When LaN₂ in #139 is calculated with MACE-MPA-0 (machine-learned potential), the unit-cell volume (6 atoms) is 89.39 Å³ and the volume per atom is 14.90 Å³.

We ran EAM (force field) on PtAg₂Au₃ in #99 and found that its conventional cell volume is 99.19 Å³ and its number of atoms in the cell is 6.